DFT results

C₁₁H₁₀Cl₂N₂ [Cc, no. 9] by r2SCAN+rVV10 → electron effective mass at 2° from the c axis 20 m_0, m_n* at 2° to the bc-plane normal 30 m_0
Ca₂MgSiTe [P4/nmm, no. 129] by DFT-HSE06 → computed smallest direct gap 0.45 eV, crystallographic density D_x 3.19 g/cm^3, signed distance to the hull of all other phases (positive above) 54 meV per atom
C₄RuSc₃ [Immm, no. 71], (001) facet by DFT-r2SCAN → surface energy σ 1.90 J/m²
Se₄Sn₂Sr [Fdd2, no. 43] by DFT (LDA) (remark: it relaxed far from the starting structure) → enthalpy of formation -0.82 eV/atom
Pb2Zr3Se8 [C2/m] by r2SCAN+rVV10 → lead electric field gradient (V_zz) 14.2 ×10²¹ V/m², η_Q(Pb) 0.60
S₁₂Sn₅Tl₄ [P1̄, no. 2] by r2SCAN+rVV10 shifted to the HSE06 gap → refractive index for 589 nm light polarised parallel to the a-axis 2.92, index of refraction at 21° to the b-axis for a wavelength of 589 nm 2.98, principal refractive index at 589 nm (axis nearly normal to the ab plane) 3.04
glassy Zr₂₂Si₈Ba₄.₉O₆₅ by DFT-r2SCAN (remark: a learned potential made the glass) → static relative permittivity 15.513
ordered Sr₀.₇₅Ca₀.₂₅S [Cmmm, no. 65], mobile electrons by HSE06+SOC → (S²σ/τ)_max at T = 300 K 10 ×10¹⁰ W/(m K² s), (S²σ/τ)_max at T = 600 K 29 ×10¹⁰ W/(m K² s), (S²σ/τ)_max at T = 900 K 53 ×10¹⁰ W/(m K² s)
AgCu₂LiO₄ [Pmm2, no. 25] by DFT-PBEsol (remark: doubtful: the cell and its end members may not have kept one structure) → mixing enthalpy with respect to Pmmm Cu₃AgO₄ and Pmmm Li₃AgO₄ -91.94 meV per atom
PbTe0.257S0.743 [Fm-3m], random alloy by r2SCAN+rVV10 → heat of mixing 30.8 meV per atom, interaction parameter of mixing Ω_mix 0.323 eV per shared site, crystallographic density D_x 7.74 g/cm^3, excess volume relative to Vegard's law 0.6 %
chalcopyrite-type BeP₂Si, beryllium on the silicon site by r2SCAN with HSE06 band edges (remark: further charges may be stable) → (−1/0) level relative to the valence band maximum 0.29 eV, (−1/0) level's depth below the conduction band minimum 1.58 eV, (−2/−1) level relative to the valence band maximum 0.66 eV, (−2/−1) level's depth below the conduction band minimum 1.21 eV
AlAuTi [F4̄3m, no. 216], zirconium on the titanium site, substituted fraction x = 1/8 by DFT-HSE06 → computed maximum bandgap in the neighbourhood of the Fermi energy 1.053 eV, computed gap between the highest occupied and lowest unoccupied levels 1.053 eV
Ru2AgZn9 [P4/mmm] by DFT-r2SCAN → real relative permittivity (n² − k²) at 633 nm -6.1, ε″(633 nm) 25
gray As [R3̄m, no. 166], two-dimensional structure, 2-layer stack by DFT (LDA) → surface ionisation energy 4.39 eV
L12 Pt3Sn [Pm-3m] by DFT-r2SCAN → bulk modulus 222 GPa
Al₃CoIrNiZr₃ [P6̄, no. 174] by vdW-DF-C09 → electronic density of states near the Fermi level (within about 0.4 eV) 0.549 states/eV per atom
AlGeHf₄ [I422, no. 97] by DFT-r2SCAN → R at λ = 450 nm 45 %, R at λ = 550 nm 44 %, R at λ = 633 nm 46 %, R at λ = 650 nm 46 %
CuInZr₂ [P4/mmm, no. 123] by DFT-r2SCAN → average Bader charge of Zr 1.03 e, average Bader charge of Cu -1.19 e, average Bader charge of In -0.87 e
Al₁₂Ir₇La₂ [P6̄, no. 174] by DFT-r2SCAN → 5d-projected local density of states at the Fermi level per eV per lanthanum atom 0.23, 4f-projected local density of states at the Fermi level per eV per lanthanum atom 0.045, 5d-projected local density of states at the Fermi level per eV per iridium atom 0.15, 3p-projected local density of states at the Fermi level per eV per aluminum atom 0.16
BaF₇Mo [P2₁/c, no. 14] by r2SCAN+U shifted to the HSE06 gap → computed absorption threshold measured from the band-gap energy 0.62 eV, photon energy at which the direct absorption coefficient reaches 10 μm⁻¹ 5.82 eV, α at 589 nm (direct transitions only) 0.00 per μm, maximum theoretical PV efficiency for a 0.5-micrometer-thick absorber (direct absorption only) 4.8 %
ordered AlTa₀.₅Nb₀.₅O₄ [Immm, no. 71] by DFT (LDA) → cell volume per atom 10.1 Å^3/atom
H₈N₂S₂Si₄ [C2/c, no. 15] by r2SCAN+rVV10+SOC → computed minimum direct band gap 3.833 eV
ZnMnGa4Se8 [P-4], at 300 K by r2SCAN+rVV10 → phonon thermal conductivity along the a axis 6.0 W/(m K), b-axis lattice thermal conductivity 6.0 W/(m K), LTC along the c-axis 7.7 W/(m K)
Pd₇Te [Fm3̄m, no. 225] by DFT-r2SCAN → ħω_p (intraband, unscreened) 2.72 eV, lowest plasmon excitation energy 20.56 eV, localised surface plasmon Q factor (−ε_1/ε_2) for 633 nm light 0.42, solar absorptance α_s (opaque) 34 %, light transmittance τ_v of a 10 nm layer 20 %, mean interband ε″ (800–2500 nm) 55